Calculations on ScRh2PtB (space group P4/mmm) with r²SCAN yield a volume of the conventional unit cell (Z = 1) of 70.23 Å³.

With r2SCAN+D3(BJ)-ATM, we obtain for KRbH2I4 (space group I422, tetragonal) a volume of the conventional unit cell of 566.6 Å³, a number of formula units Z of 2 and a volume per atom of 35.41 Å³.

Calculations on CsPF6 (space group R-3m) with GGA-PBE yield a volume of the conventional unit cell (hexagonal axes, 24 atoms) of 433.4 Å³ and a volume per atom of 18.06 Å³.

With r²SCAN, we obtain for TaRu (space group P4/mmm, tetragonal) a volume of the conventional unit cell of 31.56 Å³ and a number of formula units Z of 1.

With r²SCAN, we obtain for Cd2HfSnO6 (space group C2/m, monoclinic) a volume of the conventional unit cell of 248.7 Å³, a number of atoms in the cell of 20 and a volume per atom of 12.43 Å³.

Calculations on CuFeCl4 (space group C2/m) with rev-vdW-DF2 yield a volume of the conventional unit cell (12 atoms) of 249.3 Å³.

With GGA-PBEsol, we obtain for Sr4PtAu (space group P-1, triclinic) a volume of the conventional unit cell of 234.1 Å³ and a number of formula units Z of 1.

With r²SCAN, we obtain for ScBiO4 (space group C2/c, monoclinic) a volume of the conventional unit cell (24 atoms) of 287.4 Å³.

Calculations on CaHfPt2 (space group Amm2, orthorhombic) with LDA yield a volume of the conventional unit cell (Z = 2) of 151.8 Å³.

With rev-vdW-DF2, we obtain for gallium monosulfide (GaS) (space group R-3m, rhombohedral) a volume of the conventional unit cell (hexagonal axes) of 263.3 Å³, a number of formula units Z of 6 and a volume per atom of 21.94 Å³.

Calculations on WPt6Cu5 (space group Cmmm) with SevenNet-l3i5 (machine-learned potential) yield a volume of the conventional unit cell of 341.5 Å³, a number of formula units Z of 2 and a volume per atom of 14.23 Å³.

Calculations on PdIn2 (space group Fm-3m, cubic) with HISS yield a volume of the conventional unit cell of 259.5 Å³ and a number of formula units Z of 4.

Calculations on Y2CF2 (space group P-3m1, trigonal) with r²SCAN yield a volume of the conventional unit cell of 73.50 Å³ and a number of formula units Z of 1.

With vdW-DF3-opt1, we obtain for LiNCO (space group R-3) a volume of the conventional unit cell (hexagonal axes, 72 atoms) of 918.2 Å³.

With HSEsol, we obtain for TiTa3Si2 (space group Fmm2, orthorhombic) a volume of the conventional unit cell of 372.5 Å³ and a number of formula units Z of 4.

Calculations on selenospinel CuRh2Se4 with MACE-MPA-0 (machine-learned potential) yield a volume of the conventional unit cell of 1133 Å³ and a number of formula units Z of 8.